| crystal | symmetry | case | theory | remark | result |
|---|---|---|---|---|---|
| orthorhombic Ca₂ZnO₃ | Cmc2₁, No. 36 | phosphorus substituting for oxygen (4-fold site), 1 in 24 | DFT (r2SCAN) | doubtful: the result may have an error that comes from the set-up or the analysis | average of the 4 shortest interatomic distances from the doping site 2.456 Å |
| cubic Ru₂HfSi | Fm-3m, No. 225 | - | r²SCAN with spin–orbit coupling | The undoped crystal's own electrons and holes change the coefficient by 10 μV/K or more up to 10¹⁹ per cm³ at 600 K and up to 10¹⁹ at 900 K, and the second set's often at heavier doping and lower temperature too. Those values hang on the gap, and on giving electrons and holes the same relaxation time. HSE06 gives these bands a gap of 0.80 eV | σ/τ at zero doping and T = 300 K 0.017 ×10¹⁸ per Ω m s; σ/τ at zero doping and T = 600 K 0.79 ×10¹⁸ per Ω m s; σ/τ at zero doping and T = 900 K 3.5 ×10¹⁸ per Ω m s |
| cubic Nb₆BiSb | Pm-3, No. 200 | - | DFT (r2SCAN) | - | average Bader charge of Nb 0.35 e; average Bader charge of Bi -0.99 e; average Bader charge of Sb -1.11 e |
| triclinic CuOsF₆ | P-1, No. 2 | - | r²SCAN+U | - | largest sphere-integrated spin magnetisation 1.05 μB |
| C24H28N2O6 | P-1 | - | r²SCAN+rVV10 | - | second-order elastic constant C45 0.4 GPa; second-order elastic constant C46 -2.9 GPa; second-order elastic constant C56 0.1 GPa |
| MnGe13Si17P | Pm | - | DFT (r2SCAN) | - | largest sphere-integrated spin magnetisation 3.47 μB |
| LaYO2(O2) | Cm | - | DFT (r2SCAN) | - | volume 14.2 A^3/atom |
| L10 NiFe | P4/mmm, No. 123 | +1.5% uniaxial strain along [100] | DFT (PBEsol) | - | frequency of the lowest Γ-point optical mode (negative values denote imaginary frequencies) 214.4 1/cm |